Computed values

At the LDA level, neutral interstitial H (Hᵢ) in tetragonal PH₄Br [P4/nmm, no. 129] (48-atom cell) shows a cell spin magnetic moment of 1 μB.
According to MS-B86bl, As substituting for Te (As_Te) (site 4 of 4) in trigonal HgZn₇S₄Te₄ [P3m1, no. 156] (1 in 12) (remark: doubtful) has a cell spin magnetic moment of 0.252 μB and a maximum spin magnetic moment on a single atom of 0.043 μB.
At the PBEsol+SOC level, Mg substituting for Ti (Mg_Ti) in cubic TiIrCoSi [F-43m, no. 216] (25% Mg) (remark: not the ground state) shows a cell spin magnetic moment of 5.945 μB, a maximum spin magnetic moment on a single atom of 1.186 μB and a magnitude of the largest atomic orbital magnetic moment of 0.015 μB.
At the PBEsol level, neutral interstitial H (Hᵢ) in cubic Rb₂NaAlH₆ [Fm-3m, no. 225] (40-atom cell) shows a cell spin magnetic moment of 0.926 μB and a maximum spin magnetic moment on a single atom of 0.045 μB.